Formula; Space group; Method; Result
tetragonal Th2Rh5Ge2; P4/mmm; DFT-r2SCAN; density of states at the Fermi level with spin-orbit coupling 0.36 per eV per atom
orthorhombic BaAuGa2; Cmcm; DFT-r2SCAN; density of states at the Fermi level with spin-orbit coupling 0.40 per eV per atom
monoclinic HgV4O10; C2/m; r2SCAN+U; density of states at the Fermi level with spin-orbit coupling 0.08 per eV per atom
orthorhombic La2NiSn4; Amm2; DFT-r2SCAN; density of states at the Fermi level with spin-orbit coupling 0.43 per eV per atom
tetragonal Zr4BiSb; I4mm; DFT-r2SCAN; density of states at the Fermi level with spin-orbit coupling 0.64 per eV per atom
monoclinic Ni3Pt4Al2; C2/m; DFT-r2SCAN; "density of states at the Fermi level with spin-orbit coupling 0.71 per eV per atom; cohesive energy per atom with spin-orbit coupling (SOC) 5.16 eV/atom"
monoclinic CoAuSb6; C2/m; r2SCAN+rVV10; density of states at the Fermi level with spin-orbit coupling 0.55 per eV per atom
hexagonal Zr5Sn3P; P63/mcm; DFT-r2SCAN; density of states at the Fermi level with spin-orbit coupling 0.43 per eV per atom
LaNi4Sn6; Fmm2; DFT-r2SCAN; density of states at the Fermi level with spin-orbit coupling 0.47 per eV per atom
tetragonal TaPdZn2; P4/mmm; DFT-r2SCAN; density of states at the Fermi level with spin-orbit coupling 0.37 per eV per atom
orthorhombic Cu8AuZn4; Pmm2; DFT-r2SCAN; density of states at the Fermi level with spin-orbit coupling 0.28 per eV per atom
hexagonal YMgTl; P-62m; DFT-r2SCAN; density of states at the Fermi level with spin-orbit coupling 0.11 per eV per atom
cubic HfNiPdSn; F-43m; DFT-r2SCAN; density of states at the Fermi level with spin-orbit coupling 0.43 per eV per atom
Ba3GaSn3; C2/m; DFT-r2SCAN; density of states at the Fermi level with spin-orbit coupling 0.31 per eV per atom
tetragonal ZrAuIn2; P4/mmm; DFT-r2SCAN; density of states at the Fermi level with spin-orbit coupling 0.39 per eV per atom
Mg2In3Bi4; C2/m; r2SCAN+rVV10; density of states at the Fermi level with spin-orbit coupling 0.31 per eV per atom
orthorhombic Mg2CoRuSb2; Ibam; DFT-r2SCAN; density of states at the Fermi level with spin-orbit coupling 0.52 per eV per atom
orthorhombic Ta5W3; Cmmm; DFT-r2SCAN; "density of states at the Fermi level with spin-orbit coupling 0.93 per eV per atom; cohesive energy per atom with spin-orbit coupling (SOC) 7.61 eV/atom"
orthorhombic Hf3Cu4Ge4; Immm; DFT-r2SCAN; density of states at the Fermi level with spin-orbit coupling 0.41 per eV per atom
orthorhombic TiIr3Zn2; Cmmm; DFT-r2SCAN; "density of states at the Fermi level with spin-orbit coupling 0.19 per eV per atom; cohesive energy per atom with spin-orbit coupling (SOC) 5.06 eV/atom"
Cr5Pt3; Cmmm; DFT-r2SCAN; "density of states at the Fermi level with spin-orbit coupling 0.52 per eV per atom; cohesive energy per atom with spin-orbit coupling (SOC) 4.44 eV/atom"
tetragonal Pt5AgAs; P4/mmm; DFT-r2SCAN; density of states at the Fermi level with spin-orbit coupling 0.71 per eV per atom
trigonal NiPt2O6; P-31m; DFT-r2SCAN; "density of states at the Fermi level with spin-orbit coupling 0.54 per eV per atom; cohesive energy per atom with spin-orbit coupling (SOC) 4.17 eV/atom"
tetragonal Ta4NiGa; I422; DFT-r2SCAN; density of states at the Fermi level with spin-orbit coupling 0.87 per eV per atom
Ca3PtGa3Sn2; P-62m; DFT-r2SCAN; density of states at the Fermi level with spin-orbit coupling 0.26 per eV per atom
SrPd3Sb2; C2/m; DFT-r2SCAN; density of states at the Fermi level with spin-orbit coupling 0.46 per eV per atom
monoclinic Cu2Au3; C2/m; DFT-r2SCAN; density of states at the Fermi level with spin-orbit coupling 0.29 per eV per atom
monoclinic Pd2SnGe; P21/m; DFT-r2SCAN; density of states at the Fermi level with spin-orbit coupling 0.30 per eV per atom
hexagonal Hf3NiRhPdAl3; P-6; DFT-r2SCAN; density of states at the Fermi level with spin-orbit coupling 0.31 per eV per atom
orthorhombic PtAu14In; Amm2; DFT-r2SCAN; density of states at the Fermi level with spin-orbit coupling 0.30 per eV per atom
tetragonal Hf2VZn; P4/mmm; DFT-r2SCAN; "density of states at the Fermi level with spin-orbit coupling 0.36 per eV per atom; cohesive energy per atom with spin-orbit coupling (SOC) 4.70 eV/atom"
Ba4SbSe2; I41/amd; r2SCAN+rVV10; density of states at the Fermi level with spin-orbit coupling 0.37 per eV per atom